[r2SCAN] tetragonal Fe3Rh12Al [P4/mmm, tetragonal]: energy above the convex hull = 44 meV per atom, atomization energy per atom = 5.38 eV atom⁻¹, D(E_F) = 0.87 per eV per atom, unrenormalized Sommerfeld coefficient γ_0 = 32.6 mJ/(mol K²), calculated density = 10.98 g/cm3
[r2SCAN] orthorhombic PtAuZn [Amm2, orthorhombic]: energy above the convex hull = 83 meV per atom, atomization energy per atom = 3.86 eV atom⁻¹, D(E_F) = 0.18 per eV per atom, unrenormalized Sommerfeld coefficient γ_0 = 1.26 mJ/(mol K²), calculated density = 16.45 g/cm3, formation enthalpy with spin-orbit coupling = -0.329 eV atom⁻¹